Cu1 Ir1 Rh6 [P4/mmm, no. 123] was studied in r2SCAN meta-GGA, where its elastic constant (C11) equals 421 GPa, its elastic constant (C12) equals 200 GPa, its elastic constant (C13) equals 204 GPa, its elastic constant (C33) equals 399 GPa, its elastic constant (C44) equals 168 GPa and its elastic constant (C66) equals 170 GPa.
Ga2 Mg1 Sc3 [P4/mmm, no. 123] was studied in r2SCAN meta-GGA, where its interband ε2 (3 eV) equals 13 and its interband ε2 (5 eV) equals 8.8.
Ge4 Pd3 Y2 [Cmce, no. 64] was studied in r2SCAN meta-GGA, where its field gradient Vzz (Y) equals -4.20 ×10²¹ V/m² and its field gradient's asymmetry (Y) equals 0.68.
Within r2SCAN meta-GGA, Lu1 O14 Ti4 Y3 [R-3m, no. 166] is found to have an energy of formation of -3.63 eV/atom.
Within r²SCAN + spin-orbit coupling, Ruddlesden–Popper Ba3Zr2O7 is found to have a valence spin splitting of 0.00 meV, a valence spin splitting coefficient α of 0.00 eV Å, a conduction spin splitting of 0.00 meV and a conduction spin splitting coefficient α of 0.00 eV Å.
IrIn2 [Fddd] was studied in r2SCAN meta-GGA, where its calculated band gap equals 0.00 eV.
Y2MgNiO6 [P21/c] was studied in r²SCAN+U, where its mean Bader basin volume (Y) equals 11.9 Å³, its mean Bader basin volume (Mg) equals 4.3 Å³, its mean Bader basin volume (Ni) equals 6.5 Å³ and its mean Bader basin volume (O) equals 12.0 Å³.
P1 S2 Si1 Y4 [P2/m, no. 10] was studied in r2SCAN meta-GGA, where its field gradient Vzz (Si) equals -0.20 ×10²¹ V/m², its field gradient's asymmetry (Si) equals 0.59, its field gradient Vzz (P) equals 0.80 ×10²¹ V/m² and its field gradient's asymmetry (P) equals 0.43.
Within r2SCAN meta-GGA, MgIn12Bi3 [P4/mmm] is found to have a colour CIELAB (L*) of 92, a colour CIELAB (a*) of 0.00, a colour CIELAB (b*) of 0.00 and a colour CIELAB (C*) of 0.00.
Within r2SCAN meta-GGA, Rb3YF6 [Fm-3m] is found to have a gap slope with pressure of 61.3 meV/GPa, a calculated gap slope with log volume of -1.98 eV, a calculated least direct gap slope with log volume of -2.13 eV and a hydrostatic bulk modulus of 32.4 GPa.
an YGa2 (0001)/AlF3 (01-12) Schottky contact was studied in r²SCAN+rVV10 with HSE06 band edges (remark: this method failed a lab check: a barrier's change between two metals on one substrate), where its electron barrier equals 3.07 eV and its hole barrier equals 7.68 eV.
ordered Sc0.6In0.4N [C2/m, no. 12] was studied in r2SCAN meta-GGA, where its net moment equals 0.00 μB/atom.
Within r2SCAN meta-GGA, the 57Fe Mössbauer spectrum of ZrTi5Fe6 [Cmmm] is found to have a mean isomer shift against α-iron of -0.25 mm/s.
The 99Ru Mössbauer parameters of Ga1 O6 Ru1 Sr2 [C2/m, no. 12] was studied in r2SCAN meta-GGA, where its isomer shift against Ru metal (Ru) equals 0.02 mm/s, its quadrupole coupling (Ru) equals 0.02 mm/s, its field gradient Vzz (Ru) equals 0.27 ×10²¹ V/m² and its field gradient's asymmetry (Ru) equals 0.56.
Within r2SCAN meta-GGA, Ag5 F12 Mg3 [P-62m, no. 189] (remark: without LO-TO splitting) is found to have a top optical phonon of 441 cm-1.
Cu3 Ni1 Rh1 [Cc, no. 9] was studied in r2SCAN meta-GGA, where its plasma frequency equals 3.19 eV, its rms Fermi velocity equals 2.52 ×10⁵ m/s, its resistivity times mean free path equals 14.7 ×10⁻¹⁶ Ω m², its lowest plasma frequency equals 2.69 eV, its highest plasma frequency equals 3.53 eV and its resistivity times mean free path along best axis equals 12.5 ×10⁻¹⁶ Ω m².
BaGa2SiSe6 [P1] (at 300 K) was studied in r²SCAN+rVV10, where its lattice thermal conductivity (a) equals 0.86 W/(m K), its lattice thermal conductivity (b) equals 0.95 W/(m K) and its lattice thermal conductivity (c) equals 0.85 W/(m K).
Within r2SCAN meta-GGA, Ag1 C1 Hf2 [Cmcm, no. 63] is found to have a reflectance (450 nm) of 41 %, a reflectance (550 nm) of 51 %, a reflectance (633 nm) of 55 % and a reflectance (650 nm) of 55 %.
CuNbSe2 [P63mc] was studied in r2SCAN meta-GGA, where its mean Bader basin volume (Cu) equals 14.2 Å³, its mean Bader basin volume (Nb) equals 15.0 Å³ and its mean Bader basin volume (Se) equals 23.1 Å³.
Within DFT (PBEsol), Ag1 Cu3 [Imma, no. 74] is found to have a lowest optical phonon at the zone centre (negative if imaginary) of 97.72 cm⁻¹.
Cd1 K1 Sb1 Se3 [P2_1/m, no. 11] was studied in r²SCAN+rVV10, where its calculated least direct gap equals 1.66 eV and its calculated band gap with spin-orbit coupling equals 1.40 eV.
SrIrAl5 [P4/mmm] was studied in r2SCAN meta-GGA, where its interband ε2 (0.5 eV) equals 31, its interband ε2 (0.75 eV) equals 29, its interband ε2 (1 eV) equals 26, its interband ε2 (1.25 eV) equals 27, its interband ε2 (1.5 eV) equals 24 and its interband ε2 (2 eV) equals 22.
Within r2SCAN meta-GGA, the (112) Fe1 Ge1 Re2 surface [I-4m2, no. 119] is found to have an adsorption energy of whole NH3 in r2SCAN of -0.98 eV.
C14H18O12S2Zn [P-1, no. 2] was studied in r²SCAN+rVV10 shifted to the HSE06 gap, where its refractive index at long wavelengths equals 1.77, its electronic permittivity equals 3.12, its refractive index at 589 nm equals 1.81, its birefringence at long wavelengths equals 0.350, its birefringence at 589 nm equals 0.402 and its Abbe number equals 24.
B6 Ho1 O18 Sc1 Sr6 [R-3, no. 148] was studied in r²SCAN shifted to the HSE06 gap, where its refractive index at 589 nm (across c) equals 1.73 and its refractive index at 589 nm (along c) equals 1.74.
Within DFT (PBEsol), Ag2 Au1 Cu5 In6 Sn2 [Fmm2, no. 42] (+2.4% equibiaxial strain in (010), other strain components zero) is found to have a calculated band gap of 0.00 eV.
As3 Bi4 Se1 [Pm, no. 6] was studied in r²SCAN+rVV10, where its states at the Fermi level per eV per atom of its element (Bi 6s) equals 0.012, its states at the Fermi level per eV per atom of its element (Bi 6p) equals 0.51, its states at the Fermi level per eV per atom of its element (As 4s) equals 0.062, its states at the Fermi level per eV per atom of its element (As 4p) equals 0.10 and its states at the Fermi level per eV per atom of its element (Se 4p) equals 0.16.
Within r2SCAN meta-GGA, Bi1 Gd1 O6 Sr2 [P2_1/c, no. 14] is found to have an energy of formation of -2.63 eV/atom.
BaAu2O4 (110) with a TaN (10-10) [P-62m] overlayer was studied in r²SCAN+rVV10 (remark: this method failed a lab check: work of separation), where its work of separation equals 5.02 J/m².
Within N12, B4PAsSb2 [R3m] is found to have an energy of formation of 0.15 eV/atom.
Co1 Ir1 Ni14 [Amm2, no. 38] was studied in r²SCAN + spin-orbit coupling, where its spin magnetisation equals 0.87 T.
Al1 In2 N5 Sc2 [R3m, no. 160] was studied in DFT (PBEsol), where its lowest optical phonon at the zone centre (negative if imaginary) equals 83.83 cm⁻¹.